First-principles data

We ran scattering in proportion to the density of states in r2SCAN with spin-orbit coupling on monoclinic Co2 Ge5 Li3 Ni3 Sc1 Ti4 (C2, no. 5) (temperature: 600, doping: 21) and found that its Seebeck coefficient at 600 K and an electron concentration of 10²¹ cm⁻³ with a scattering rate proportional to the density of states is -111 μV/K and its Seebeck coefficient at 600 K and a hole concentration of 10²¹ cm⁻³ with a scattering rate proportional to the density of states is 216 μV/K.